Al4AgCu3Y2 in P-4m2 / r²SCAN / electronic density of states at the Fermi level N(E_F) 0.44 per eV per atom
CdO in Fm-3m, +1.6% biaxial strain in the (001) plane / rev-vdW-DF2 / DOS near E_F (about ±0.2 eV) 0.200 states/eV per atom / mean Fermi speed 2.218 10⁵ m/s / total energy per atom referenced to zero strain 3.748 meV/atom / average in-plane stress (tensile positive) 2.840 GPa
clinopyroxene CoCaSi2O6, calculated at 600 K / r2SCAN+U / 50% quantile of the κ_L-weighted phonon frequency distribution 91 cm⁻¹ / 90% quantile of the κ_L-weighted phonon frequency distribution 442 cm⁻¹
Na2WO4 (sodium tungstate) in Fd-3m, temperature: 600, carriers: electrons, doping: 19 / r2SCAN+U / ħω_po 50 meV / input longitudinal modulus for the AMSET calculation 105 GPa
Tl2AgPu3O12 in C2/m / r²SCAN / energy above the ground-state hull 111 meV/atom / cohesive energy 4.74 eV/atom / mass per unit volume 7.95 g/cc / spin-orbit-corrected formation energy per atom -1.981 eV/atom
TlCdVBr6 in C2 / r2SCAN+U+rVV10 / unsigned on-site spin magnetic moment (V, w/ SOC) 1.86 μ_B
YRh5Sn2 in Immm / r²SCAN / formation energy -0.4 eV/atom
C14H12N4PbS2 in Pc / r2SCAN+rVV10 / DOS effective mass m_d* of the conduction band 5.1 mₑ / 300 K effective density of conduction-band states N_C 2.9e+20 cm^-3 / energy of the next conduction band above the lowest one 0.00 eV / m_h* 5.3 mₑ / valence-band density-of-states effective mass 4.9 mₑ / effective density of states in the valence band at 300 K 2.7e+20 cm^-3
HfPdNi in I4mm, (110) surface, 4.6 Å film / r²SCAN / mean nearest-neighbour (NN) spacing 2.467 Å / geometric slab thickness excluding atomic radii 2.356 Å / separation of the closest pair of atoms 2.425 Å
CaSb2F8 in C2/m / r2SCAN+rVV10 / B/G ratio 2.43 / compressional wave velocity 3.48 km s⁻¹ / v_t 1.80 km s⁻¹ / average speed of sound 2.01 km s⁻¹ / Debye temperature (Θ_D) 240 K / theoretical minimum κ_L 0.63 W/m·K
Be2ICl3 in Cm / r2SCAN+rVV10 shifted to the HSE06 gap / refractive index n (λ → ∞) 1.74 / high-frequency relative permittivity 3.02 / refractive index at a wavelength of 589 nm 1.76 / Δn (long-wavelength limit) 0.075 / Δn at 589 nm 0.081 / Abbe's number 43
CaLa2Ru in C2/m / r²SCAN / formation energy -0.2 eV/atom